Calculated properties

[r2SCANh] CaCdB2O5 (P21/c): ΔHf = -2.58 eV per atom
[r2SCAN+rVV10] rhombohedral Ba₂YPaO₆ (R3̄, no. 148): ΔHf = -3.70 eV per atom
[r2SCAN+U] Mn2OCl2 (Fdd2): ΔHf = -1.71 eV per atom
[r2SCAN+rVV10] orthorhombic Ba₂HgAs₂ (Cmc2₁, no. 36): ΔHf = -1.09 eV per atom